DFT results

compound  symmetry  functional  remark  result  observed
cubic FeHfIrSn  No. 216  DFT (r2SCAN)  -  energy above the convex hull 135 meV atom⁻¹; E$_{coh}$ 5.81 eV/atom; N(E$_F$) 0.37 per eV per atom; γ$_{band}$ 3.48 mJ/(mol K²); ρ 13.81 g cm⁻³; ΔE$_f$ with SOC -0.457 eV/atom  -
Y2Au4CdIn  P4/mmm  DFT (r2SCAN)  -  energy above the convex hull 2 meV atom⁻¹; E$_{coh}$ 3.92 eV/atom; N(E$_F$) 0.46 per eV per atom; γ$_{band}$ 8.64 mJ/(mol K²); ρ 11.86 g cm⁻³; ΔE$_f$ with SOC -0.751 eV/atom  -
ScCuGa  P-62m  DFT (r2SCAN)  -  energy above the convex hull 28 meV atom⁻¹; E$_{coh}$ 4.12 eV/atom; N(E$_F$) 0.32 per eV per atom; γ$_{band}$ 2.25 mJ/(mol K²); ρ 6.13 g cm⁻³  -
4H-S$_2$Sn  -  r²SCAN+rVV10  -  heat capacity C$_v$ at 50 K 15.3 J/(mol K); heat capacity C$_v$ at 100 K 37.5 J/(mol K); heat capacity C$_v$ at 200 K 60.6 J/(mol K); heat capacity C$_v$ at 298 K 67.8 J/(mol K); heat capacity C$_v$ at 600 K 72.9 J/(mol K); heat capacity C$_v$ at 1000 K 74.1 J/(mol K)  S2Sn (P-3m1): heat capacity = 70 J/(mol K) (298 K)
orthorhombic HgInPdPt  No. 47  PBEsol+DMFT  -  electronic specific heat coefficient 3.792 mJ/(mol K²)  -
orthorhombic CoIrMnV  No. 47  DFT (r2SCAN)  -  energy above the convex hull 62 meV atom⁻¹; E$_{coh}$ 5.27 eV/atom; N(E$_F$) 0.48 per eV per atom; γ$_{band}$ 4.48 mJ/(mol K²); ρ 11.34 g cm⁻³; ΔE$_f$ with SOC -0.334 eV/atom  -
cubic HoIr$_2$  No. 227  DFT (r2SCAN)  4f levels left out  energy above the convex hull 0.0 meV atom⁻¹; N(E$_F$) 0.52 per eV per atom; γ$_{band}$ 3.63 mJ/(mol K²); ρ 17.25 g cm⁻³; ΔE$_f$ with SOC -0.940 eV/atom  -
trigonal C$_3$MoSi$_2$  No. 156  PBEsol+DMFT  -  electronic specific heat coefficient 3.498 mJ/(mol K²)  -